First-principles data

Calculations on monoclinic Li$_{5}$CuO$_{4}$ (C2/m, no. 12) with r²SCAN yield a cell volume V of 187.0 Å³ and a number of formula units Z of 2. Calculations on tetragonal RbNa$_{2}$Y$_{3}$Hg$_{6}$ (P4/nmm, no. 129) with r²SCAN+rVV10 yield a unit cell volume (Z = 2) of 617.3 Å³. With r²SCAN, we obtain for trigonal Ca$_{6}$Sc$_{2}$O$_{9}$ (P-31m, no. 162) a volume of the conventional unit cell of 229.3 Å³ and a number of atoms in the cell of 17. With PET-OMat-S (machine-learned potential), we obtain for ZnMoO3 (R3c) a cell volume (hexagonal axes, Z = 6) of 345.3 Å³. Calculations on Tl3InNp2Se6 (C2/m) with r²SCAN+rVV10 yield a unit cell volume of 700.6 Å³ and a number of atoms in the cell of 24. With r²SCAN, we obtain for rhombohedral In$_{2}$BiSe (R-3m, no. 166) a unit-cell volume (hexagonal axes) of 334.7 Å³ and a number of formula units Z of 3. Calculations on Cu with SCAN+rVV10 yield a cell volume of 44.68 Å³ and a number of atoms in the cell of 4. Calculations on trigonal Ca$_{3}$Ga$_{3}$As$_{4}$ (P-3m1, no. 164) with r²SCAN yield a cell volume V (Z = 1) of 233.4 Å³ and a volume per atom of 23.34 Å³. Calculations on monoclinic K$_{2}$CuGa$_{3}$Se$_{6}$ (C2/c, no. 15) with PBE0 yield a conventional cell volume (96 atoms) of 2563 Å³. With r²SCAN, we obtain for monoclinic Ba$_{3}$SrCa$_{2}$S$_{6}$ (Cm, no. 8) a cell volume V of 689.0 Å³ and a number of formula units Z of 2. Calculations on La3Co4Si2B2Br (I-4m2) with GGA-PBEsol yield a volume of the conventional unit cell of 419.8 Å³ and a number of formula units Z of 2. With r²SCAN, we obtain for orthorhombic CaC (Cmcm, no. 63) a cell volume V (Z = 4) of 130.1 Å³ and a volume per atom of 16.26 Å³. Calculations on orthorhombic Ce$_{2}$Ir$_{3}$Si$_{5}$ (Ibam, no. 72) with r²SCAN yield a conventional cell volume (40 atoms) of 680.8 Å³. Calculations on rhombohedral Zn$_{2}$HfSiO$_{6}$ (R3, no. 146) with SevenNet-l3i5+D3(BJ) (machine-learned potential) yield a unit cell volume (hexagonal axes, Z = 3) of 302.4 Å³. With PET-MAD-S 1.6 (machine-learned potential), we obtain for Hf5Zr (P-6m2) a volume of the conventional unit cell of 136.2 Å³ and a number of formula units Z of 1. Calculations on triclinic Rb$_{3}$SbTe$_{4}$ (P1, no. 1) with r²SCAN+rVV10 yield a unit-cell volume (Z = 1) of 325.0 Å³.